We ran PET-OMat-S (machine-learned potential) on ordered InSb0.8As0.2 (R3m, no. 160) and found that its cell volume (hexagonal axes, 30 atoms) is 1055 Å³ and its volume per atom is 35.15 Å³.

When YSc2GaO (Cmcm, no. 63) is calculated with DFT-r2SCAN, the cell volume is 362.1 Å³, the number of formula units Z is 4 and the volume per atom is 18.10 Å³.

We ran DFT-r2SCAN on InAl3P2Sb2 (Cm) and found that its cell volume is 413.5 Å³, its number of atoms in the cell is 16 and its volume per atom is 25.84 Å³.

We ran DFT-PBE on PdCoGeSi (Pmn21) and found that its cell volume (8 atoms) is 112.9 Å³.

When GdLaO2 (C2/m, no. 12) is calculated with DFT-HSE06, the cell volume is 127.1 Å³, the number of atoms in the cell is 8 and the volume per atom is 15.89 Å³.

We ran DFT-PBEsol on CuZr2Sb3 (P-4m2, no. 115) and found that its cell volume (6 atoms) is 128.4 Å³ and its volume per atom is 21.40 Å³.

When BaBr2F8 (I-4) is calculated with DFT-r2SCAN, the cell volume (Z = 4) is 750.6 Å³ and the volume per atom is 17.06 Å³.

We ran DFT-r2SCAN on LuThS2 (R-3m, no. 166) and found that its cell volume (hexagonal axes, 12 atoms) is 257.2 Å³.

When RbBiO3 (R-3, no. 148) is calculated with DFT-r2SCAN, the cell volume (hexagonal axes) is 551.4 Å³ and the number of formula units Z is 6.

When Be4GeSn (R-3m) is calculated with PET-OMAD-S (machine-learned potential), the cell volume (hexagonal axes) is 256.7 Å³, the number of atoms in the cell is 18 and the volume per atom is 14.26 Å³.

When MgHfS2 (P63/mmc) is calculated with DFT-r2SCAN, the cell volume (Z = 2) is 138.1 Å³.

When CsCr2F6 (P212121, no. 19) is calculated with r2SCAN+U, the cell volume is 650.2 Å³ and the number of atoms in the cell is 36.

We ran DFT (LDA) on AlSiP (P3m1, no. 156) and found that its cell volume (6 atoms) is 119.7 Å³ and its volume per atom is 19.95 Å³.

When Sb2B2P3As (P3m1, no. 156) is calculated with DFT-r2SCAN, the cell volume (8 atoms) is 148.6 Å³.

When Sc2YAl3O9 (Cmmm, no. 65) is calculated with SevenNet-l3i5 (machine-learned potential), the cell volume (30 atoms) is 299.8 Å³ and the volume per atom is 9.993 Å³.

When NaAuAl2Se4 (I-4, no. 82) is calculated with PBEsol+D4, the cell volume is 390.2 Å³ and the number of formula units Z is 2.

We ran r2SCAN+rVV10 on NaInTe (Cmcm, no. 63) and found that its cell volume is 376.2 Å³ and its number of atoms in the cell is 12.

When CsLa2AgTe4 (Cmcm, no. 63) is calculated with r2SCAN+rVV10, the cell volume is 1191 Å³ and the number of atoms in the cell is 32.

When Y3AlAs4 (R3m, no. 160) is calculated with SevenNet-0 (machine-learned potential), the cell volume (hexagonal axes, 24 atoms) is 758.4 Å³ and the volume per atom is 31.60 Å³.

When HfMoS2Te2 (P3m1, no. 156) is calculated with rev-vdW-DF2, the cell volume (Z = 1) is 139.8 Å³ and the volume per atom is 23.30 Å³.

When Tl2AlGaSe4 (I-42m) is calculated with DFT-PBEsol, the cell volume is 403.3 Å³ and the number of atoms in the cell is 16.

When Ta2Ti2GeSi (P4mm, no. 99) is calculated with AM05, the cell volume is 92.89 Å³, the number of formula units Z is 1 and the volume per atom is 15.48 Å³.

We ran PBE+U on FeTe2O5Br (P21/c, no. 14) and found that its cell volume is 1279 Å³ and its number of atoms in the cell is 72.

When Hg2MnReO6 (Fm-3m, no. 225) is calculated with SevenNet-0 (machine-learned potential) (remark: not the ground state), the cell volume is 535.9 Å³ and the number of formula units Z is 4.

We ran MACE-MPA-0 (machine-learned potential) on Cs2NaInBr6 (Fm-3m, no. 225) and found that its cell volume (40 atoms) is 1475 Å³ and its volume per atom is 36.88 Å³.

When Ag2SiSeTe2 (Cmc21, no. 36) is calculated with DFT-PBEsol, the cell volume (Z = 4) is 655.8 Å³.

We ran DFT-r2SCAN on Na2CdSnBr6 (R3, no. 146) and found that its cell volume (hexagonal axes, 30 atoms) is 923.6 Å³.

When FeCoNi (I4mm) is calculated with MEAM (force field), the cell volume is 68.04 Å³ and the number of formula units Z is 2.

We ran PET-OMat-S (machine-learned potential) on ordered InP0.8Sb0.2 (R3m, no. 160) and found that its cell volume (hexagonal axes) is 848.2 Å³ and its number of atoms in the cell is 30.

We ran r2SCAN+rVV10 on Pt2SnH2 (I4/mmm) and found that its cell volume is 119.6 Å³ and its number of formula units Z is 2.

When Sc4MoN4 (P4/nmm, no. 129) is calculated with DFT-r2SCAN, the cell volume (Z = 8) is 854.6 Å³.

When SrAu5 (P6/mmm, no. 191) is calculated with DFT-r2SCAN, the cell volume is 127.9 Å³ and the number of formula units Z is 1.